When Rh3IrZn4 in P4/mmm is calculated with DFT-r2SCAN, the states at the Fermi level per eV per atom of its element (Rh 4d) is 0.76, the states at the Fermi level per eV per atom of its element (Ir 5d) is 1.15 and the states at the Fermi level per eV per atom of its element (Zn 3d) is 0.029.
When stage-1 rubidium graphite is calculated with DFT-r2SCAN, the daylight through a 10 nm film is 95 %, the width of hyperbolic range is 0.91 eV and the mean interband ε2 from 800 to 2500 nm is 4.9.